Computed values

With AM05, we obtain for Ta3Si in Pm-3m, cubic a conventional cell volume (Z = 1) of 65.76 Å³ and a volume per atom of 16.44 Å³.
Calculations on rock-salt ScS in Fm-3m with GGA-PBE yield a unit-cell volume (Z = 4) of 142.4 Å³.
Calculations on Ti4Al3C6 in P63/mmc, hexagonal with r²SCANh yield a unit cell volume of 272.7 Å³ and a number of atoms in the cell of 26.
With r²SCAN+D3(BJ)-ATM, we obtain for Sr6Ca2N4Se in R3m, rhombohedral a unit cell volume (hexagonal axes) of 1030 Å³ and a number of atoms in the cell of 39.
With GGA-PBEsol, we obtain for In4GaAs4Sb in R3m, rhombohedral a unit cell volume (hexagonal axes, 30 atoms) of 849.9 Å³.
Calculations on HfRhCoGa in F-43m, cubic with GGA-PBEsol yield a cell volume V (16 atoms) of 226.2 Å³.
With r²SCAN, we obtain for La3Au2Si3 in Cmcm, orthorhombic a unit-cell volume of 774.4 Å³ and a number of formula units Z of 4.
With GGA-PBEsol, we obtain for ScBiO3 in Cc, monoclinic a cell volume V of 540.4 Å³ and a number of atoms in the cell of 40.